First-principles data

Al1 B1 Ga1 P3 [Cm] by SevenNet-0 (machine-learned potential) -> isotropic shear modulus μ (Hill approximation) 37.12 GPa, VRH Young's modulus 98.78 GPa, Poisson's ratio (Hill) 0.331, hardness (Vickers, empirical estimate) 5.605 GPa, longitudinal wave velocity of the polycrystalline aggregate 6.785 km s⁻¹, isotropic aggregate V_S 3.414 km s⁻¹
P63mc KSnAs(10-10) on F-43m ZnTe(100), fit 2 by r2SCAN+rVV10 with HSE06 band edges -> barrier height for holes going from KSnAs to ZnTe 1.34 eV, barrier height for electrons going from ZnTe to KSnAs 0.165 eV
glassy 66SiO2·34ZnO by r2SCAN+rVV10 (remark: a learned potential made the glass; this method failed its lab check; its conductivities tend to be low) -> Allen-Feldman thermal conductivity at 300 K 0.724 W/m·K, heat diffusivity at 300 K 0.381 mm²/s
intermetallic Fe4AlSn [F-43m] by DFT-r2SCAN -> bulk modulus 123 GPa
Ca2Rh3CuGe4 (calcium rhodium copper germanide) [P-4m2] by DFT-r2SCAN -> DOS at the Fermi level 0.58 per eV per atom
Y2ZrB6 [P6/mmm], (11-26) surface by DFT-r2SCAN -> surface energy per unit area 2.34 J m⁻²
intermetallic Fe5Co5PtNi [Imm2], -0.5% equibiaxial strain in (001) by EAM (force field) -> E(ε) − E(0) 0.254 meV per atom, average in-plane stress (tensile positive) -0.709 GPa
B15 Ba1 K7 O30 Y2 [R32] by DFT-r2SCAN -> elastic stiffness C11 69.8 GPa, elastic stiffness C12 44.7 GPa, elastic stiffness C13 44.6 GPa, elastic stiffness C33 86.4 GPa, elastic stiffness C44 33.5 GPa, elastic stiffness C14 19.4 GPa
Ca2MnO4 [I4/mmm] by DFT-r2SCAN -> volume per atom 11.4 Å³/atom
intermetallic Fe2RhAu [I4/mmm] by DFT-r2SCAN -> enthalpy of formation -0.05 eV atom⁻¹
Lu2 O4 S3 Y2 [Amm2] by DFT-r2SCAN -> volume per atom 16.4 Å³/atom
glassy La18.18Hf18.18O63.64, boron substitutional on hafnium, mean across sites by DFT-r2SCAN (remark: the same calculation in HSE06 failed its lab check; a learned potential made the glass) -> E(0/−) - E_VBM 0.27 eV
PbNi2F6 (lead nickel fluoride) [P-31m] by DFT-HSE06 -> largest local magnetic moment (spin contribution) 1.786 μB
Sc2Zr2Co2In5 [P2/m] by DFT-r2SCAN -> DOS at the Fermi level 0.53 per eV per atom
MgIrGe (magnesium iridium germanide) [P-62m], (10-10) surface, 17.1 Å thick film by DFT-PBEsol -> electron work function 4.16 eV
K2TeO4 [Cmce] by DFT-r2SCAN -> enthalpy of formation -1.54 eV atom⁻¹
monolayer InSe on Cu(111) by r2SCAN+rVV10 -> work per unit area to rigidly separate the interface 0.865 J m⁻², equilibrium interlayer distance d_eq 2.30 Å, contact work function 4.71 eV, vacuum level shift on adding the 2D layer -0.307 eV
Fd-3m Ge(110) on P-4m2 InGaAs2(100) [zincblende (110)] by r2SCAN+rVV10 with HSE06 band edges -> barrier height for holes going from Ge to InGaAs2 0.381 eV, barrier height for electrons going from InGaAs2 to Ge 0.493 eV
NiPt2O2(AsO4) [C2/c] by r2SCAN+U -> largest sphere-integrated spin magnetic moment 1.64 μB
intermetallic Ti4In5Al2 [P2/m] by DFT-r2SCAN -> elastic stiffness C11 156 GPa, elastic stiffness C12 45.5 GPa, elastic stiffness C13 53.1 GPa, elastic stiffness C22 166 GPa, elastic stiffness C23 64.8 GPa, elastic stiffness C33 169 GPa
CrNiAs (chromium nickel arsenide) [Pnma] by DFT-r2SCAN -> Cr 3d PDOS per atom integrated over occupied states 5.1, Cr 3d-band center vs. E_F (occupied states) -2.08 eV, Ni 3d PDOS per atom integrated over occupied states 8.9, Ni 3d-band center vs. E_F (occupied states) -2.20 eV, As 4s PDOS per atom integrated over occupied states 1.6, As 4s-band center vs. E_F (occupied states) -12.64 eV
Ca2MgAs2 (calcium magnesium arsenide) [Cmc21], neodymium substitutional on calcium, 4a site at (0, 0.2, 0.34) by DFT-HSE06 (remark: 4f levels left out) -> E(+/0) - E_VBM 1.87 eV, E_CBM - E(+/0) 0.02 eV
Rh2InP [Pmmn], (100) surface, 7.1 Å film by DFT-r2SCAN -> electron work function 4.66 eV
Mg1 Si1 Te3 (101) surface [P-1] by r2SCAN+rVV10 -> electron work function 4.82 eV